Simulation summary

With DFT (r2SCAN), we obtain for lithium tantalate (LiTaO₃) in P-1 a CV at 50 K of 12.5 J/(mol K), a CV at 100 K of 34.0 J/(mol K), a CV at 200 K of 71.0 J/(mol K), a CV at 298 K of 92.0 J/(mol K), a CV at 600 K of 114.5 J/(mol K) and a CV at 1000 K of 121.0 J/(mol K). When LiTaO3 (R3c) is measured, the heat capacity is 102 J/(mol K) (single crystal).